Simulation summary

YSbS3 (P21/m) was studied in r²SCAN+rVV10, where its vibrational contribution to the free energy at 50 K equals 34 meV/atom, its vibrational contribution to the free energy at 100 K equals 30 meV/atom, its vibrational contribution to the free energy at 200 K equals 13 meV/atom, its vibrational contribution to the free energy at 298 K equals -16 meV/atom, its vibrational contribution to the free energy at 600 K equals -144 meV/atom and its vibrational contribution to the free energy at 1000 K equals -374 meV/atom. Within r2SCAN meta-GGA, PtS (P42/m) is found to have a vibrational contribution to the free energy at 50 K of 45 meV/atom, a vibrational contribution to the free energy at 100 K of 42 meV/atom, a vibrational contribution to the free energy at 200 K of 27 meV/atom, a vibrational contribution to the free energy at 298 K of 3 meV/atom, a vibrational contribution to the free energy at 600 K of -111 meV/atom and a vibrational contribution to the free energy at 1000 K of -319 meV/atom. Within r²SCAN+rVV10, GdFe(CN)6·4H2O (Cmcm) is found to have a vibrational contribution to the free energy at 50 K of 163 meV/atom, a vibrational contribution to the free energy at 100 K of 161 meV/atom, a vibrational contribution to the free energy at 200 K of 152 meV/atom, a vibrational contribution to the free energy at 298 K of 138 meV/atom, a vibrational contribution to the free energy at 600 K of 65 meV/atom and a vibrational contribution to the free energy at 1000 K of -77 meV/atom. Within r2SCAN meta-GGA, AuIrS2 (R-3m) is found to have a vibrational contribution to the free energy at 50 K of 44 meV/atom, a vibrational contribution to the free energy at 100 K of 40 meV/atom, a vibrational contribution to the free energy at 200 K of 23 meV/atom, a vibrational contribution to the free energy at 298 K of -3 meV/atom, a vibrational contribution to the free energy at 600 K of -124 meV/atom and a vibrational contribution to the free energy at 1000 K of -342 meV/atom.